Simulation summary

At the r2SCAN+rVV10 level, Er2C2Te in C2/c shows a ρ_calc of 8.40 g/cm³, a formation energy ΔEcp relative to the most competing phases of -17 meV atom⁻¹ and a DOS at EF of 0.20 per eV per atom.

According to r2SCAN+rVV10, C5H4Cl2N2O in Pna21 has a per-atom electron population of the occupied N(2p) states of 3.5, a N 2p-band center vs. VBM (occupied states) of -3.43 eV, a per-atom electron population of the occupied Cl(3p) states of 5.0 and a Cl 3p-band center vs. VBM (occupied states) of -2.73 eV.

At the r2SCAN+rVV10 shifted to the HSE06 gap level, C24H26Cd2N4O10 in P-1 shows a n (λ = 589 nm, E at 42° to c) of 1.56, a n (λ = 589 nm, E at 38° to a) of 1.84 and a RI at 589 nm (vibration direction 21° from b) of 1.95.

According to r2SCAN meta-GGA, La5Sc4 in I4/mmm has a Bader volume averaged over La sites of 35.5 Å^3 and a Bader volume averaged over Sc sites of 26.6 Å^3.

At the HSE06 hybrid DFT level, CsCuGaF6 in Imma shows a magnitude of the largest Cu magnetic moment within atomic spheres of 0.83 μ_B.

According to r2SCAN meta-GGA, Sr2Rh2Al3 in C2/m has an atomic volume of 22 Å3/atom.

At the HSE12s level, YAgCuPb in F-43m shows a theoretical Eg of 0.0 eV.

At the r2SCAN+rVV10 level, Zr2O3S in P4/nmm shows a magnetic moment per atom of 0.0 μ_B/atom.

At the r2SCAN and r2SCAN+rVV10 level, Ge2Sb2Se5 in P-3m1 (remark: has imaginary modes) shows an electronic dielectric constant of 28.0, an optical index n of 5.30, a refractive index anisotropy (Δn) of 1.272, a reflectivity below the band gap of 0.466, an electronic polarisability of 48.1 Å³ per formula unit and an ωLO,max of 208 1/cm.

According to r2SCAN meta-GGA, NdMn2Ge2 in I4/mmm has a per-atom electron population of the occupied Nd(5d) states of 2.3, a band center ε_5d − EF of occupied Nd states of -2.61 eV, a per-atom electron population of the occupied Mn(3d) states of 5.6, a band center ε_3d − EF of occupied Mn states of -3.16 eV, a per-atom electron population of the occupied Ge(4s) states of 1.4 and a band center ε_4s − EF of occupied Ge states of -9.17 eV.

At the r2SCAN meta-GGA level, BaPd3Au2 in P6/mmm (remark: doubtful) shows an intrinsic resistivity at 300 K of 17 micro-ohm cm.

According to r2SCAN meta-GGA, a (01-15)-oriented Fe2Co2Al surface in R-3m (remark: on (01−15), with the saddle 0.13 eV below the gas) has a ΔE‡_diss from H2(g) (r²SCAN) of 0 eV.

According to r2SCAN with HSE06 band edges, Mg_In in Ca3In2Si3O12 garnet (Δμ at the growth limit of lowest defect ΔHf) (remark: further charges may be stable) has a ΔEf(q = 0) with the Fermi energy at the VBM of 1.23 eV and a ΔEf(q = -1) with the Fermi energy at the VBM of 2.75 eV.

According to r2SCAN shifted to the HSE06 gap, K3Ta(O2)4 in I-42m has an ordinary index no at 589 nm (E ⊥ c) of 1.65 and an index of refraction for c-polarized light (589 nm) of 1.76.

At the r2SCAN meta-GGA level, Ni6AlSi in P4/mmm shows a magnetic moment per atom of 0.2 μ_B/atom.

At the r2SCANh level, CaMg2Ga2N4 in Cm (remark: without LO-TO splitting) shows a highest phonon wavenumber at q = 0 (without LO–TO splitting) of 765 1/cm.